DFT (r2SCAN) predicts that hexagonal Ir<sub>6</sub>MnMo [P-6m2] (remark: not the ground state) has a magnetic moment per formula unit of 2.86 μB.
revTPSS predicts that β-Br<sub>8</sub>Nb<sub>3</sub> (remark: it relaxed far from the starting structure) has a net magnetic moment of 0.00 μB per formula unit.
LDA+SOC predicts that Sc4CoAg3 [P4/mmm] has a total magnetic moment of 0.00 μB/formula unit.
LDA (VWN) gives monoclinic PtS<sub>4</sub>V [P2/m] (remark: another spin order may be lower) a total spin moment per formula unit of 1.06 μB.